* fergusonite NbLuO₄ (C2/c): r2SCAN meta-GGA calculated density 7.75 g/cm³, E_compound − E_competing phases -105 meV atom⁻¹, cohesive energy 7.11 eV/atom
* Co3Pt2Si10 (C2/m): DFT (PBEsol) mean atomic volume 14 Å^3/atom
* hcp Hf (P63/mmc), +1.5% shear strain between [0001] and [11-20]: DFT (PBEsol) lowest zone-center optical phonon frequency (negative if imaginary) 77.54 cm-1, electron-phonon mass enhancement parameter λ 0.414, electron MFP at 300 K 4.911 nm [measured: unstrained Hf (P63/mmc): electron–phonon coupling constant 0.34 (by McMillan's formula)]
* NaCuO2 (Fd-3m): r2SCAN meta-GGA largest site-resolved magnetic moment 0.98 μ_B, magnetic polarization J 0.59 T, ferromagnetic stabilization energy relative to the lowest competing magnetic order 37 meV per magnetic atom
* lithium calcium arsenide LiCaAs (Pnma): DD-RSH-CAM with spin-orbit coupling computed bandgap 1.9 eV
* BeB₂S₄ (I4̄2m): r²SCAN, at 300 K with vibrations equilibrium volume at 300 K (r2SCAN + phonons) 14.15 Å^3/atom
* BaRu2O6 (P-31m): r²SCAN+rVV10 largest site-resolved magnetic moment 1.38 μ_B, magnetic polarization J 0.00 T, ferromagnetic stabilization energy relative to the lowest competing magnetic order -255 meV per magnetic atom
* CrVMo2O6 (R3): r²SCAN+U+rVV10 calculated density 5.97 g/cm³